DFT results

We ran DFT (PBEsol) on Sc$_{3}$GaN$_{4}$ (space group Cmmm) and found that its volume of the conventional unit cell is 172.2 Å³, its number of formula units Z is 2 and its volume per atom is 10.76 Å³. We ran DFT (PBE) on Os$_{3}$P (space group P6$_{3}$/mmc) and found that its volume of the conventional unit cell (Z = 2) is 111.8 Å³. We ran DFT (PBEsol) on TiFeO3 (space group R-3c) (remark: not the ground state) and found that its volume of the conventional unit cell (hexagonal axes) is 308.8 Å³ and its number of atoms in the cell is 30. We ran r2SCAN+rVV10 on BaCdS$_{2}$ (space group Pnma) and found that its volume of the conventional unit cell (16 atoms) is 421.4 Å³. We ran r2SCAN meta-GGA on IrSi (space group P213) and found that its volume of the conventional unit cell is 106.5 Å³ and its number of formula units Z is 4. We ran r2SCAN meta-GGA on Ta$_{3}$Ag (space group Cmmm) and found that its volume of the conventional unit cell (Z = 2) is 141.9 Å³. When MnFeAs$_{2}$O$_{7}$ (space group C2) is calculated with PBE+U, the volume of the conventional unit cell is 285.8 Å³, the number of atoms in the cell is 22 and the volume per atom is 12.99 Å³. We ran HISS+SOC on BaN2 (space group C2/c) and found that its volume of the conventional unit cell (Z = 4) is 220.5 Å³. We ran r2SCAN meta-GGA on SrMgAu (space group Pnma) and found that its volume of the conventional unit cell (12 atoms) is 315.4 Å³. We ran PET-OMAD-S (machine-learned potential) on B2 YZn (space group Pm-3m) and found that its volume of the conventional unit cell is 43.65 Å³ and its number of atoms in the cell is 2. When Mo3Se3S2Te (space group P1) is calculated with r2SCAN+rVV10, the volume of the conventional unit cell (Z = 1) is 190.6 Å³ and the volume per atom is 21.18 Å³. We ran DFT (PBEsol) on UPtGe (space group Imm2) and found that its volume of the conventional unit cell (Z = 4) is 224.7 Å³. When La6CoSn2 (space group P-62m) is calculated with HSE06 hybrid DFT, the volume of the conventional unit cell (Z = 1) is 278.2 Å³. When Ti$_{4}$SnSiC$_{2}$ (space group P$\bar{6}$m2) is calculated with MACE-MPA-0 (machine-learned potential), the volume of the conventional unit cell (8 atoms) is 111.4 Å³. We ran r2SCAN meta-GGA on BaGeF$_{4}$ (space group P4/mmm) and found that its volume of the conventional unit cell is 99.44 Å³ and its number of atoms in the cell is 6. When Ba$_{2}$AgAsO$_{6}$ (space group I4/m) is calculated with r2SCAN meta-GGA, the volume of the conventional unit cell (Z = 2) is 273.4 Å³. We ran r2SCAN+U on V$_{2}$P$_{2}$O$_{7}$ (space group C2/m) and found that its volume of the conventional unit cell (Z = 2) is 246.8 Å³ and its volume per atom is 11.22 Å³. When CsRbK$_{2}$I$_{4}$ (space group P2/m) is calculated with MS-PBEl, the volume of the conventional unit cell is 434.9 Å³ and the number of formula units Z is 1. We ran DFT (PBEsol) on CoPS (space group Pmn2$_{1}$) and found that its volume of the conventional unit cell is 78.22 Å³ and its number of atoms in the cell is 6. We ran r2SCAN+rVV10 on Sn$_{2}$GeO$_{6}$ (space group P2$_{1}$/c) and found that its volume of the conventional unit cell is 789.1 Å³, its number of formula units Z is 8 and its volume per atom is 10.96 Å³. We ran vdW-DF-C09 on RhNi$_{2}$Al$_{3}$ (space group P4/mmm) and found that its volume of the conventional unit cell (Z = 1) is 74.58 Å³. We ran SevenNet-0 (machine-learned potential) on MgZnSi2O6 (space group R3) and found that its volume of the conventional unit cell (hexagonal axes) is 275.8 Å³ and its number of formula units Z is 3. When Hg$_{8}$SeS$_{3}$Te$_{4}$ (space group C2) is calculated with DFT (PBEsol), the volume of the conventional unit cell (32 atoms) is 967.2 Å³. When Zr2O2STe (space group P21) is calculated with MACE-MPA-0 (machine-learned potential), the volume of the conventional unit cell is 202.0 Å³ and the number of formula units Z is 2. When IrCuAl (space group F-43m) is calculated with r2SCAN meta-GGA, the volume of the conventional unit cell (Z = 4) is 180.4 Å³. We ran revPBE+D3 on NaH (space group Fm-3m) and found that its volume of the conventional unit cell is 103.6 Å³ and its number of atoms in the cell is 8. When La$_{2}$Mn$_{2}$Br (space group P6$_{3}$/mmc) is calculated with r2SCAN meta-GGA, the volume of the conventional unit cell (10 atoms) is 273.6 Å³. We ran DFT (PBEsol) on Cd$_{4}$HgS$_{4}$Se (space group Imm2) and found that its volume of the conventional unit cell (20 atoms) is 509.7 Å³ and its volume per atom is 25.48 Å³. When Tl2SrO2 (space group R-3m) is calculated with r2SCAN meta-GGA, the volume of the conventional unit cell (hexagonal axes) is 319.1 Å³ and the number of atoms in the cell is 15. When FeSi-type OsSi (space group P2$_{1}$3) is calculated with revPBE, the volume of the conventional unit cell is 110.8 Å³ and the number of formula units Z is 4. We ran MACE-MPA-0 (machine-learned potential) on Ni$_{3}$GeSe$_{4}$ (space group Amm2) and found that its volume of the conventional unit cell (Z = 2) is 316.7 Å³. When alpha-SnS is calculated with r2SCAN+D4, the volume of the conventional unit cell (Z = 4) is 209.8 Å³.